Simulation summary

Task: estimate the r2SCAN+rVV10 result for MgHg3Te4 (space group P-43m).
Answer: phonon entropy at 50 K 109.6 J/(mol K), phonon entropy at 100 K 204.8 J/(mol K), phonon entropy at 200 K 326.4 J/(mol K), phonon entropy at 298 K 403.2 J/(mol K), phonon entropy at 600 K 540.0 J/(mol K) and phonon entropy at 1000 K 641.6 J/(mol K)

Q: What does r2SCAN give for YPdGa (space group Pnma)?
A: The phonon entropy at 50 K is 14.7 J/(mol K), the phonon entropy at 100 K is 44.7 J/(mol K), the phonon entropy at 200 K is 88.8 J/(mol K), the phonon entropy at 298 K is 117.3 J/(mol K), the phonon entropy at 600 K is 168.6 J/(mol K) and the phonon entropy at 1000 K is 206.4 J/(mol K).

Task: estimate the r2SCAN+rVV10 result for Ba3Se2S (space group C2/c).
Answer: phonon entropy at 50 K 40.8 J/(mol K), phonon entropy at 100 K 109.8 J/(mol K), phonon entropy at 200 K 201.6 J/(mol K), phonon entropy at 298 K 259.2 J/(mol K), phonon entropy at 600 K 362.4 J/(mol K) and phonon entropy at 1000 K 438.6 J/(mol K)

Q: What does r2SCAN give for LaRh2Si2 (space group I4/mmm)?
A: The phonon entropy at 50 K is 10.5 J/(mol K), the phonon entropy at 100 K is 42.0 J/(mol K), the phonon entropy at 200 K is 100.5 J/(mol K), the phonon entropy at 298 K is 143.5 J/(mol K), the phonon entropy at 600 K is 226.0 J/(mol K) and the phonon entropy at 1000 K is 288.5 J/(mol K).